DFT results

1. K2CeYS4 (P2/m, no. 10): r2SCAN+rVV10 total magnetic moment per atom 0.12 μ_B/atom
2. Ba2NiRhO6 (Fm-3m, no. 225): r2SCAN+U total magnetic moment per atom 0.00 μ_B/atom
3. Cs5BiH2 (Cmmm, no. 65): r2SCAN+rVV10 total magnetic moment per atom 0.00 μ_B/atom
4. NaMoAs (P63/m, no. 176): r2SCAN+rVV10 total magnetic moment per atom 0.00 μ_B/atom